First-principles data

compound, symmetry, case, functional, remark, result
Al₂MnCr, P4/mmm, -, PBEsol, -, c12 28.63 GPa; c13 137.5 GPa; c33 194.7 GPa; c44 131.4 GPa; largest single-site spin moment (m_max) 2.363 Bohr magnetons; Poisson's ratio (Voigt–Reuss–Hill average) 0.304
MgLiAs, P4/nmm, -, AFQMC on the volume (with the RPA's size correction), -, bulk modulus K calculated with AFQMC 37.2 GPa; equilibrium volume V_0 from auxiliary-field QMC 20.29 Å³/atom; relative change in cell volume on going from DFT to auxiliary-field QMC -0.3 %
Ga2BiSb, I-42d, -, r2SCAN+rVV10, -, DOS-weighted average of E − E_F over occupied Bi 6p states -2.94 eV; Sb 5s orbital occupancy per atom 1.4; DOS-weighted average of E − E_F over occupied Sb 5s states -9.89 eV; Sb 5p orbital occupancy per atom 3.3; DOS-weighted average of E − E_F over occupied Sb 5p states -3.32 eV
rock-salt indium monoselenide, Fm3̄m, -, HSE06, -, V/N 25.1 Å³/atom
Ca4Bi2O, I4/mmm, "interstitial H, in the growth that favours it most", r2SCAN+rVV10 with HSE06 band edges, -, charge-state +1 formation energy (E_F at the VB maximum) 1.39 eV; charge-state -1 formation energy (E_F at the VB maximum) 1.97 eV
Ba2Au4ZnGa3, P-4m2, -, r2SCAN, -, worst-axis resistivity scaling figure of merit ρ_0 × λ 20.3 ×10⁻¹⁶ Ω m²
Ga₄Cu₂O₇, C2/m, -, r2SCAN+U+rVV10, -, E_form -1.80 eV per atom
TiCa₄N₄, P1̄, Ca on the Ti site, r2SCAN with HSE06 band edges, further charges may be stable, number of singly occupied orbitals in the +3 charge state 1; number of singly occupied orbitals in the +2 charge state 2; number of singly occupied orbitals in the -1 charge state 1; number of singly occupied orbitals in the -2 charge state 0.00
Zr₂In₂MnSe₆, C2/m, -, r2SCAN+rVV10, -, E_above_hull 49 meV per atom; E_coh 4.45 eV per atom; D_calc 5.41 g/cm^3
Cs4CdNi3F12, R-3m, at 300 K, r2SCAN+U, -, lattice thermal conductivity κ_L of an individual 100 nm crystallite along the a axis 1.2 W/(m·K); κ_L ∥ b (within one 100 nm grain) 1.2 W/(m·K); κ_L ∥ c (within one 100 nm grain) 1.6 W/(m·K)
NiCoPuO6, P-31c, -, r2SCAN+U, -, electron mass m* in the basal (ab) plane 9.7 m_0; effective mass of electrons along the crystallographic c axis 10 m_0
stibnite Sb2S3, Pnma, "Cr on Sb's site, site 4c at 0.35 0.25 0.96", r2SCAN+rVV10 with HSE06 band edges, -, number of singly occupied orbitals in the 0 charge state 3; number of singly occupied orbitals in the -1 charge state 4
K2CuPt2O6, C2/m, -, r2SCAN, -, V/N 13.9 Å³/atom
Bi₅La₄Ca, Immm, -, r2SCAN+rVV10, -, absorption cross section per unit volume of a small sphere in water from 400 to 700 nm 12 μm²/μm³; absorption cross section per unit volume of a small sphere in water from 700 to 1350 nm 8.1 μm²/μm³
TlKSe, P2₁/m, -, r2SCAN+rVV10, -, E_form -0.88 eV per atom
Mg₆Ca₆Ba, Immm, -, anisotropic Eliashberg theory in PBEsol, -, superconducting transition temperature from anisotropic Eliashberg theory 0.0 K
LiSr3BiO6, C2/c, -, r2SCAN, -, Bi 6s orbital occupancy per atom 0.9; centre of gravity of the occupied Bi 6s states with respect to the top of the valence band -8.04 eV; Bi 6p orbital occupancy per atom 1.1; centre of gravity of the occupied Bi 6p states with respect to the top of the valence band -3.37 eV; O 2p orbital occupancy per atom 5.2; centre of gravity of the occupied O 2p states with respect to the top of the valence band -1.30 eV
La4Pt4SbAs3, Imm2, -, MACE-MPA-0 (machine-learned potential), -, V/N 23.7 Å³/atom
InNbZr₂, P4/mmm, -, r2SCAN, -, absorptive part of the interband relative permittivity at 3 eV 15; absorptive part of the interband relative permittivity at 5 eV 6.3
Tl₂P₂S₆, Immm, -, r2SCAN shifted to the HSE06 gap, -, computed excess of the optical onset over the energy gap 0.25 eV; photon energy at which the direct absorption coefficient reaches 10 μm⁻¹ 3.56 eV; direct contribution to the absorption coefficient at 589 nm 0.00 per μm; ideal solar cell efficiency for a 0.5 μm thick absorber with direct absorption only 5.7 %
GaBiSrO₅, C2/c, -, r2SCAN, -, Bi 6s orbital occupancy per atom 1.0; centre of gravity of the occupied Bi 6s states with respect to the top of the valence band -8.49 eV; Bi 6p orbital occupancy per atom 1.1; centre of gravity of the occupied Bi 6p states with respect to the top of the valence band -3.70 eV; Ga 4s orbital occupancy per atom 0.5; centre of gravity of the occupied Ga 4s states with respect to the top of the valence band -5.23 eV
Ga₄PdIrY₂, Amm2, -, r2SCAN, -, L* (CIELAB colour) 76; CIELAB a* -1; b* 7; C* (CIELAB color) 7
Li₃LuB₂O₆, P2₁/c, -, r2SCAN, -, average QTAIM charge of Li 0.90 e; average QTAIM charge of Lu 2.25 e; average QTAIM charge of B 2.41 e; average QTAIM charge of O -1.63 e
AuIn2PuO8, C2/m, -, r2SCAN shifted to the HSE06 gap, -, static refractive index n(0) 2.34; ε_∞ 5.46; real refractive index (589 nm) 2.53; long-wavelength birefringence 0.321; double refraction for 589 nm light 0.422; photon energy at which the direct absorption coefficient reaches 1 μm⁻¹ 2.41 eV